At the r2SCAN meta-GGA level, a neutral Tl vacancy in TlPO4 [Cmcm, orthorhombic] (Tl-rich chemical potentials) shows a unrelaxed formation energy of 7.96 eV and a change of net moment of 2.8 μB.